Simulation summary

formula  space group  functional  remark  energy of mixing from Ti3InO and Sn3InO in the Pm-3m structure [meV/atom]
TiSn5In2O2 (titanium tin indium oxide)  I4/mmm  r2SCAN meta-GGA  doubtful: the cell and its end members may not have kept one structure  0.382